First-principles data

PBE0 predicts that SrMnCl4 (space group I41/a) has an E_g (PBE0) of 6.72 eV.

PBE0 predicts that Cu(OH)F (space group Pna21) has an E_g (PBE0) of 4.47 eV.

PBE0 gives Ba3SiO5 (space group I4/mcm) an E_g (PBE0) of 5.75 eV.